First-principles data

* Pd6BiSb (P4/mmm): r2SCAN formation energy relative to the convex hull 55 meV atom⁻¹, cohesive energy of the solid 3.96 eV/atom, density of states at the Fermi level 0.88 per eV per atom, bare Sommerfeld coefficient 16.72 mJ/(mol K²), D_calc 11.98 g/cc, heat of formation with spin-orbit effects included -0.250 eV/atom